DFT results

Q: What does r2SCAN+rVV10 give for trigonal CoPd2Te6 (space group P-31m)?
A: The permittivity at 633 nm (ε1) is -8.4 and the permittivity at 633 nm (ε2) is 22.

Q: What does HSE give for F on O's site next to Zr on Y's site in cubic Y2O3 (space group Ia-3) (remark: another spin is within 0.1 eV)?
A: The net spin moment (charge -2) is 0 μB.

Task: estimate the PBEsol+DMFT result for orthorhombic Fe5RuPd4 (space group Cmmm) (-1% (100) biaxial strain).
Answer: largest lasting moment of a d shell in the paramagnet 2.653 μB and largest instantaneous moment of a d shell 2.837 μB

Q: What does r²SCAN give for a dilute solid solution of palladium in cubic Nb3Al2C (space group P4_132) (remark: it replaces Al; with a chemical potential of -0.69 eV for the replaced atom)?
A: The heat of solution from its element is -1.14 eV.